Computed values

formula; symmetry; method; g(EF) [per eV per atom]
Ru5Ta6W; Immm; r²SCAN; 0.81
Au6MgSc5; Immm; r²SCAN; 0.54
Mg3Ni4Zr; P4/mmm; r²SCAN; 0.44
FePtSe4; C2/m; r2SCAN+rVV10; 0.34
GaMn3Pd12; P4/mmm; r²SCAN; 0.88
HfIr6Ru; P4/mmm; r²SCAN; 0.76
As2MoSc6; P-62m; r²SCAN; 0.47
Ga3RuSn2Y3; P-62m; r²SCAN; 0.29
BCaNiRh2; P4/mmm; r²SCAN; 0.52
Ba2NiPt3Sn4; P-4m2; r²SCAN; 0.53
Sr2Zn7; R-3m; r²SCAN; 0.40
Ni2PdPtV; P2_1/m; r²SCAN; 0.71
Bi2GaIn5; Pbam; r2SCAN+rVV10; 0.47
Hf5TiZn4; P4/mmm; r²SCAN; 0.57
Br2Cl4Rb2Rh; I4/mmm; r2SCAN+rVV10; 0.54
In5MgNi; P4/mmm; r²SCAN; 0.39